Calculated properties

compound, space group, case, functional, remark, result, experiment
La2SeS2, #164, -, r²SCAN, -, ρ 4.95 g/cc; ΔE vs. competing phases 18 meV per atom; cohesive energy Ec 5.71 eV per atom, -
TaNb2, #139, lattice fixed to that of TaMo2, WC, -, average DOS within approximately ±0.2 eV of the Fermi level 1.202 states/eV per atom; average Fermi velocity 5.381 10⁵ m/s, -
Rb2CoSe2, #72, -, r²SCAN, -, magnetic moment per atom 0.00 μB/atom, -
BaNiVS3, #63, nonmagnetic calculation, r²SCAN, -, ρ 5.03 g/cc; cohesive energy Ec 4.63 eV per atom; N(EF) 0.994 per eV per atom, -
SrGeSi3O9, P-6c2, -, r²SCAN, -, volume 12.4 A^3/atom, -
BaGdLuO4, #63, -, r²SCAN, -, maximum local moment m_max 6.83 Bohr magnetons; magnetisation μ0M 0.00 T; magnetic energy difference ΔE = E_other − EFM (lowest-energy other order) -2 meV per magnetic atom, -
ScRhP, #189, -, r²SCAN, -, magnetic moment per atom 0.00 μB/atom, -
RbBeB3O6, #146, -, r2SCAN+rVV10, -, ρ 2.75 g/cc; ΔE vs. competing phases 66 meV per atom; cohesive energy Ec 6.33 eV per atom, -
ThSnAs, P4/nmm, -, "r2SCAN+rVV10, for the best-conducting or the mean polarisation", above a zero of ε1 at 1.59 eV that is too damped to count, lowest plasmon excitation energy (polarization-averaged or polarized along the best-conducting direction) 16.05 eV, -
vacancy-ordered double perovskite Rb2PdBr6, -, -, an optimally tuned hybrid with spin-orbit coupling, -, calculated band gap Eg 2.35 eV, -
RbAgTe, #194, -, "r2SCAN+rVV10, averaged at 300 K", -, average effective mass of holes 0.37 m₀, -
LuIrSn, #189, -, r2SCAN+rVV10, -, transport spin polarisation Pt (negative for minority spin) 0.0 %; square root of the Fermi-surface average of v_F² 4.36 10⁵ m/s; smallest unscreened plasma frequency for any polarisation direction 3.03 eV; ρλ figure of merit 16.9 10⁻¹⁶ Ω m²; best-axis resistivity scaling figure of merit ρ0 × λ 9.9 10⁻¹⁶ Ω m²; resistivity scaling figure of merit ρ0 × λ (worst axis) 26.2 10⁻¹⁶ Ω m², -
RhCuAl2, #225, -, r²SCAN, -, average DOS within approximately ±0.2 eV of the Fermi level 0.334 states/eV per atom; average Fermi velocity 8.935 10⁵ m/s; G_Hill 60.25 GPa; VRH-averaged elastic modulus E 161.9 GPa; C11 205.1 GPa; C12 156.7 GPa, -
Ba2CrO3I, P4/nmm, -, r2SCAN+rVV10, -, maximum local moment m_max 2.26 Bohr magnetons; magnetisation μ0M 0.00 T; magnetic energy difference ΔE = E_other − EFM (lowest-energy other order) -1.9 meV per magnetic atom, -
Ca3H(BH4)2As, P21, -, HSE, -, calculated Eg^dir 2.57 eV, -
RhAl, P63/mmc, -, GGA-PBEsol, -, ρλ figure of merit for basal-plane transport 8.848 10⁻¹⁶ Ω m²; c-axis resistivity–mean free path product 5.656 10⁻¹⁶ Ω m²; Hill-averaged Poisson ratio 0.324; longitudinal wave velocity of the polycrystalline aggregate 6.091 km/s; transverse wave speed cT in a polycrystalline solid 3.110 km/s; θD from elastic constants 432.9 K, -
SrCdAs, #12, -, "a learned potential, which relaxed it where DFT didn't", -, volume V from ML-potential-only geometry optimization 25.57 A^3/atom; formation energy of the structure optimised solely with a machine-learnt potential -0.840 eV per atom; energy above hull (E_hull) from relaxation with only a machine learning interatomic potential 79 meV per atom, -
ZrTe, #194, -, r²SCAN, -, ρ 7.50 g/cc; ΔE vs. competing phases 39 meV per atom; cohesive energy Ec 4.98 eV per atom; N(EF) 0.33 per eV per atom, -
Co3SbO6, #146, -, r2SCAN+U, -, ρ 6.31 g/cc; ΔE vs. competing phases 41 meV per atom, -
ZrTiNb2N4, #119, -, PET-MAD-S 1.6 (machine-learned potential), -, lowest zone-center optical phonon frequency (negative if imaginary) -142.2 cm-1, -
chalcopyrite CdGeP2, I-42d, -, GGA-PBEsol, -, ρ 4.627 g/cc; average nearest-neighbor distance 2.387 Å; cell length a 5.718 Å; length of lattice vector c 10.84 Å; average distance from the Cd site to its 4 nearest neighbors 2.540 Å, "density 4.48 g/cm³ (chalcopyrite), a = 5.741, c = 10.775 Å (chalcopyrite, 298 K)"
BaRhPbBi, #63, -, r2SCAN+rVV10, -, ρ 9.30 g/cc; ΔE vs. competing phases 33 meV per atom; cohesive energy Ec 4.02 eV per atom; N(EF) 0.47 per eV per atom, -
YAl2Si2, #164, -, PBE+SOC, -, calculated band gap Eg 0.00 eV, "band gap 0 eV (CaAl2Si2 type, a metal, no gap)"
Cs2AlVF6, #139, -, r²SCAN, -, volume 17.2 A^3/atom, -